First-principles data

compound, space group, system, method, remark, result
tetragonal Sr₂NiO₃Cl, P4/nmm, -, r2SCAN+U, -, magnetic polarization J 0.11 T; spin polarization P at the Fermi energy 100 %
orthorhombic Lu₂WO₆, P2₁2₁2₁, "C replacing O (C_O), site at 0.18 0.64 0.82, multiplicity 4, Wyckoff letter a", r2SCAN with HSE06 band edges, further charges may be stable, number of singly occupied orbitals in the +4 charge state 0.00; number of singly occupied orbitals in the +1 charge state 1; number of singly occupied orbitals in the -2 charge state 0.00
Al₃Mn/a-HfO₂ gate stack, -, -, r2SCAN with HSE06 band edges, a learned potential made the glass; doubtful, p-type Schottky barrier height 4.478 eV
ScHf3Te8, C2/m, -, r2SCAN+D3(BJ), -, a 13.78 angstrom; lattice parameter b 7.955 angstrom; unit-cell edge length c 8.270 angstrom
W3MoO12, Pmmm, -, r²SCAN, doubtful, harmonic average of the effective mass of holes over crystal directions 1.668 m₀
tetragonal Ti₂CrZnAl₄, P4/mmm, -, GGA-PBEsol, -, crystal density 4.57 g/cm³; signed distance to the hull of all other phases (positive above) 60 meV/atom; DOS at EF 0.44 per eV per atom
tetragonal CuHg₂BS₄, I4̄, -, r²SCAN, -, average atomic basin volume of copper from Bader analysis 13.6 Å^3; average atomic basin volume of mercury from Bader analysis 23.2 Å^3; average atomic basin volume of boron from Bader analysis 3.9 Å^3; average atomic basin volume of sulfur from Bader analysis 22.5 Å^3
ScSe2, C2/m, -, r2SCAN + spin-orbit coupling, "The undoped crystal's own electrons and holes change the coefficient by 10 μV/K or more up to 10¹⁸ per cm³ at 900 K, and the second set's often at heavier doping and lower temperature too. Those values hang on the gap, and on giving electrons and holes the same relaxation time. r2SCAN usually makes a gap too narrow. HSE06 gives these bands a gap of 1.90 eV", Seebeck coefficient along the most conductive principal axis at 900 K without doping -300 μV K⁻¹; undoped Seebeck coefficient along the second-best conducting direction at 900 K -65 μV K⁻¹; intrinsic thermopower along the third most conductive direction at 900 K 26 μV K⁻¹
AgCuScF6, C2/c, at 300 K, r²SCAN, -, phonon frequency at 50% of cumulative κ_lat (grain size 100 nm) 47 cm^-1; phonon frequency at 90% of cumulative κ_lat (grain size 100 nm) 263 cm^-1
orthorhombic C₇H₉FO₃, P2₁2₁2₁, -, HSE, -, calculated band-gap energy 4.62 eV
monoclinic NiCu, Cm, -, r²SCAN, -, elastic stiffness constant C11 284 GPa; elastic stiffness constant C12 118 GPa; elastic stiffness constant C13 147 GPa; elastic stiffness constant C22 299 GPa; elastic stiffness constant C23 153 GPa; elastic stiffness constant C33 271 GPa
rhombohedral Sr₃Sc(BO₃)₃, R3̄, temperature: 300 K, r²SCAN, -, κph ∥ a 1.8 W/m-K; lattice contribution to the b-axis thermal conductivity 1.8 W/m-K; LTC along the c-axis 2.4 W/m-K
tetragonal SrAgTe₂S₄, I4̄2m, -, r²SCAN, -, enthalpy of formation -0.55 eV per atom
tetragonal Y₂Sc₄Ge₃O₂, I4/mmm, "(001) surface plane, outermost layer Y, subsurface Ge", r²SCAN, -, mean tensile surface stress (τ11 + τ22)/2 1.0 N/m
orthorhombic BaMg₂P₂, Fddd, -, r2SCAN+rVV10, -, E(VB) − E(VB−1) 0.00 eV
tetragonal Ru₄Ga₃B₂, P4/mmm, -, r²SCAN, -, cell volume per atom 11.9 A^3/atom